{"compound": "monoclinic CrSb2Se4", "space_group": "C2/m, no. 12", "method": "r2SCAN+rVV10", "magnetization [T]": 0.26, "spin polarization at E_F [%]": 100}
{"compound": "rhombohedral TaLiS3", "space_group": "R3c, no. 161", "method": "DFT-r2SCAN", "calculated energy gap [eV]": 1.19}
{"compound": "Na2Ni3Cl8", "space_group": "R-3m", "method": "r2SCAN+U", "magnitude of the Ni quadrupole coupling constant [MHz]": 5.72, "maximum nickel nuclear quadrupole resonance (NQR) frequency [MHz]": 2.86}
{"compound": "VPd2Cu", "space_group": "P4/mmm", "method": "vdW-DF3-opt1", "volume per atom [Å^3/atom]": 13.5}
{"compound": "Mg2Pt", "space_group": "Pnma", "method": "DFT-r2SCAN", "hyperbolic bandwidth [eV]": 0.00, "average interband ε₂ between 800 and 2500 nm": 33}
{"compound": "trigonal Mn3Hf", "space_group": "P3m1, no. 156", "method": "r2SCAN+DMFT at 600 K with a fixed double counting", "magnetic-ion character at the poorer band edge in DMFT, set to 0 if gapless or if a wide band determines the gap [%]": 0.00}
{"compound": "tetragonal Ga2SiS", "space_group": "I-42d, no. 122", "method": "r2SCAN + spin-orbit coupling", "intrinsic carrier conc. (T = 900 K) [cm⁻³]": 8e+15}
{"compound": "monoclinic YClI2", "space_group": "C2/m, no. 12", "method": "PET-OMat-S+D3(BJ) (machine-learned potential)", "volume per atom [Å^3/atom]": 39.2}
{"compound": "InGaZnO4", "space_group": "P2/m", "system": "W on In's site next to a vacancy of Ga, an ordered alloy", "method": "PBE0", "remark": "W_In–v_Ga can rearrange into a lower defect; W_In(+3) may not be converged; v_Ga(-1) can rearrange into a lower defect; v_Ga can rearrange into a lower defect", "E_bind (energy cost of separating the pair) for W_In••• + V_Ga′ ⇌ (W_In-V_Ga)•• [eV]": 1.62}
{"compound": "Mn2Pd3O8", "space_group": "C2/m", "system": "at 300 K", "method": "r2SCAN+U", "median speed of the phonons responsible for heat conduction along the easiest heat-flow direction [km s⁻¹]": 2.7, "median heat-carrier lifetime in the most thermally conductive direction [ps]": 23}
{"compound": "ZrSeS", "space_group": "P21/m", "method": "r2SCAN+rVV10 shifted to the HSE06 gap", "n(589 nm) at 3° from c": 3.74, "index of refraction at 589 nm approximately perpendicular to the bc-plane": 4.47, "refractive index n along [010] at λ = 589 nm": 4.66}
{"compound": "tetragonal RhRuSc6", "space_group": "I4/mmm, no. 139", "method": "DFT-r2SCAN", "Sc 3d projected DOS at the Fermi level (states/eV per Sc atom)": 0.54, "Ru 4d projected DOS at the Fermi level (states/eV per Ru atom)": 0.18, "Rh 4d projected DOS at the Fermi level (states/eV per Rh atom)": 0.18}
{"compound": "tetragonal Pt2HfMgSb2", "space_group": "I-42d, no. 122", "system": "holes", "method": "r2SCAN + spin-orbit coupling", "remark": "The undoped crystal's own electrons and holes change the coefficient by 10 μV/K or more up to 10¹⁹ per cm³ at 300 K, up to 10¹⁹ at 600 K and up to 10²⁰ at 900 K, and the second set's often at heavier doping and lower temperature too. Those values hang on the gap, and on giving electrons and holes the same relaxation time. HSE06 gives these bands a gap of 0.07 eV", "Seebeck coefficient (1e+18 cm⁻³ doping, 600 K) [uV/K]": 19, "Seebeck coefficient (1e+19 cm⁻³ doping, 600 K) [uV/K]": 128, "Seebeck coefficient (1e+20 cm⁻³ doping, 600 K) [uV/K]": 144, "Seebeck coefficient (1e+21 cm⁻³ doping, 600 K) [uV/K]": 59}
{"compound": "CaRhGeSi2", "space_group": "I4mm", "method": "DFT-r2SCAN", "remark": "metallic, and in good metals electrons carry most of the heat", "electronic thermal conductivity LσT at 300 K (Wiedemann–Franz) [W m-1 K-1]": 17, "K/μ": 3.42, "longitudinal elastic wave velocity (v_l) [km s⁻¹]": 5.34, "transverse elastic wave velocity v_t [km s⁻¹]": 2.45, "Debye velocity [km s⁻¹]": 2.76, "Debye temperature θ_D [K]": 314, "minimum lattice thermal conductivity [W m-1 K-1]": 0.84}
{"compound": "trigonal Mn2NaCs3I9", "space_group": "P-3m1, no. 164", "method": "r2SCAN+U+rVV10", "ω_p [eV]": 0.84, "r.m.s. Fermi speed [×10⁵ m/s]": 2.31, "λ × ρ_0 [×10⁻¹⁶ Ω m²]": 176, "smallest intraband plasma frequency [eV]": 0.64, "maximum plasma frequency [eV]": 0.93, "best-axis ρλ [×10⁻¹⁶ Ω m²]": 149}
{"compound": "Mg2GeO4", "space_group": "Imma", "system": "Al on Mg's site, site 4c at 0.25 0.25 0.25", "method": "r2SCAN with HSE06 band edges", "remark": "further charges may be stable", "unpaired electron count at charge +1": 0.00, "unpaired electron count at charge 0": 1}
{"compound": "monoclinic Rb4P2S6·6H2O", "space_group": "P2_1/c, no. 14", "method": "DFT-r2SCAN", "2p orbital population per O atom (occupied states)": 5.0, "occupied O 2p band center relative to the valence band maximum [eV]": -4.81, "3p orbital population per S atom (occupied states)": 4.7, "occupied S 3p band center relative to the valence band maximum [eV]": -1.45}
{"compound": "orthorhombic AuMn2Zr6", "space_group": "Immm, no. 71", "method": "DFT-r2SCAN", "4d orbital population per Zr atom (occupied states)": 3.1, "occupied Zr 4d band centre relative to E_F [eV]": -1.60, "3d orbital population per Mn atom (occupied states)": 5.7, "occupied Mn 3d band centre relative to E_F [eV]": -2.50, "5d orbital population per Au atom (occupied states)": 9.5, "occupied Au 5d band centre relative to E_F [eV]": -5.21}
{"compound": "PuHCl", "space_group": "R-3m", "method": "r2SCAN+rVV10 shifted to the HSE06 gap", "RI at 589 nm (polarization ⊥ c)": 2.43, "real part of the refractive index for E ∥ c at 589 nm": 2.54}
{"compound": "tetragonal CuCo2Nb", "space_group": "P4/mmm, no. 123", "method": "DFT-r2SCAN", "minimum Co–Cu interatomic distance [Å]": 2.54, "minimum Nb–Co interatomic distance [Å]": 2.54}
{"compound": "orthorhombic Ga2Ag5Ba", "space_group": "Immm, no. 71", "method": "DFT-r2SCAN", "Ba 5d projected DOS at the Fermi level (states/eV per Ba atom)": 0.65, "Ag 4d projected DOS at the Fermi level (states/eV per Ag atom)": 0.062, "Ga 4s projected DOS at the Fermi level (states/eV per Ga atom)": 0.069, "Ga 4p projected DOS at the Fermi level (states/eV per Ga atom)": 0.79}
{"compound": "amorphous As26Ge21Te43Se10", "method": "r2SCAN+rVV10", "remark": "a learned potential made the glass", "mass density (ρ) [g cm⁻³]": 5.170, "elastic modulus [GPa]": 21.695, "mean number of nearest neighbours": 2.700, "mean bond distance [Å]": 2.580, "formation energy [eV atom⁻¹]": 0.041}
{"compound": "tetragonal Ni2YbSi2", "space_group": "I4/mmm, no. 139", "method": "DFT-r2SCAN", "remark": "metallic, and in good metals electrons carry most of the heat", "K/μ": 1.91, "longitudinal elastic wave velocity (v_l) [km s⁻¹]": 5.30, "transverse elastic wave velocity v_t [km s⁻¹]": 2.94, "Debye velocity [km s⁻¹]": 3.28, "Debye temperature θ_D [K]": 399, "minimum lattice thermal conductivity [W m-1 K-1]": 1.0}
{"compound": "cubic VN(100)/hexagonal Ti5Si3(10-10) interface", "method": "r2SCAN+rVV10", "ideal work of separation (W_sep) [J/m^2]": 3.76, "shortest interfacial contact distance [Å]": 1.94, "work function difference (VN minus Ti5Si3) [eV]": -0.02}
{"compound": "monoclinic VTi2C2", "space_group": "C2/m, no. 12", "method": "DFT-r2SCAN", "avg. on-site spring constant k of Ti [N/m]": 260, "avg. on-site spring constant k of V [N/m]": 242, "avg. on-site spring constant k of C [N/m]": 263}
{"compound": "orthorhombic Sc2YO4", "space_group": "Cmcm, no. 63", "method": "DFT-r2SCAN", "shear elastic modulus [GPa]": 101, "Young's modulus E [GPa]": 257, "Poisson ratio (ν)": 0.27, "calculated density [g cm⁻³]": 4.86, "hydrostatic bulk modulus [GPa]": 184, "elastic anisotropy index Aᵁ": 0.10}
{"compound": "monoclinic Al2Y4O9", "space_group": "P2_1/c, no. 14", "system": "point defect Mg_Al, site 4e at 0.09 0.68 0.38", "method": "r2SCAN with HSE06 band edges", "unpaired electron count at charge +1": 0.00, "unpaired electron count at charge 0": 1, "unpaired electron count at charge -1": 0.00}
{"compound": "C30H36B2O4", "space_group": "P-1", "method": "r2SCAN+rVV10", "⟨V_Bader⟩(C) [Å³]": 9.7, "⟨V_Bader⟩(H) [Å³]": 6.9, "⟨V_Bader⟩(B) [Å³]": 2.2, "⟨V_Bader⟩(O) [Å³]": 15.0}
{"compound": "rhombohedral Ti2BiLiO6", "space_group": "R3, no. 146", "method": "DFT-r2SCAN", "m* of holes parallel to the (001) plane [mₑ]": 4.0, "hole mass parallel to the c-axis [mₑ]": 1.5}
{"compound": "CuAuSn3", "space_group": "P-1", "method": "DFT-r2SCAN", "real dielectric function ε_1(633 nm)": -26, "imaginary relative permittivity (2nk) at 633 nm": 19}
{"compound": "orthorhombic BeMgS2", "space_group": "Pna2_1, no. 33", "method": "DD-r2SCANH", "smallest vertical gap relative to the band gap E_g, both from DD-r2SCANH [eV]": 0.17}
{"compound": "Zr3Fe5Co3Al", "space_group": "R3m", "method": "DFT-r2SCAN", "minimum Fe–Co interatomic distance [Å]": 2.41, "nearest-neighbour Fe–Fe distance [Å]": 2.46, "minimum Co–Al interatomic distance [Å]": 2.82, "minimum Zr–Fe interatomic distance [Å]": 2.82, "minimum Zr–Co interatomic distance [Å]": 2.88}